First-principles data

At the HSE06 hybrid DFT level, CsUCl4 (C2/c) shows a largest sphere-integrated U moment magnitude of 2.59 μ_B. At the HSE06 hybrid DFT level, Na2CaMnAl2(PO4)2(OH)2F4 (P-1) shows a largest sphere-integrated Mn moment magnitude of 4.31 μ_B. According to HSE06 hybrid DFT, Ag3GeCl2F6 (C2/m) has a largest sphere-integrated Ag moment magnitude of 0.38 μ_B and a largest sphere-integrated Cl moment magnitude of 0.13 μ_B. At the HSE06 hybrid DFT level, francisite (BiCu3O2(SeO3)2Cl) shows a largest sphere-integrated Cu moment magnitude of 0.75 μ_B and a largest sphere-integrated O moment magnitude of 0.19 μ_B. At the HSE06 hybrid DFT level, CsLi2Cu2Br6 (P-1) shows a largest sphere-integrated Cu moment magnitude of 0.31 μ_B. At the HSE06 hybrid DFT level, Tl2Mn2Br7 (P-1) shows a largest sphere-integrated Mn moment magnitude of 4.45 μ_B, a largest sphere-integrated Tl moment magnitude of 0.20 μ_B and a largest sphere-integrated Br moment magnitude of 0.14 μ_B. According to HSE06 hybrid DFT, Ba2IrN2 (I4/mmm) has a largest sphere-integrated Ir moment magnitude of 0.29 μ_B. According to HSE06 hybrid DFT, TlUV2O8 (P-3m1) has a largest sphere-integrated U moment magnitude of 0.88 μ_B.